DFT results

| Formula | Space group | Method | Result |
|---|---|---|---|
| Cs2CaCd2Se4 | C2/m | r²SCAN | unit-cell volume (18 atoms) 584.3 Å³ |
| LiHf2N3 | C2/m | r²SCAN | unit-cell volume 272.2 Å³; number of formula units Z 4 |
| MgLa$_{2}$TiO$_{6}$ | P2$_{1}$/c, monoclinic | HSE06 | unit-cell volume 243.0 Å³; number of atoms in the cell 20 |
| Co$_{3}$Zn | R-3m, rhombohedral | SevenNet-l3i5 (machine-learned potential) | unit-cell volume (hexagonal axes) 140.6 Å³; number of atoms in the cell 12; volume per atom 11.72 Å³ |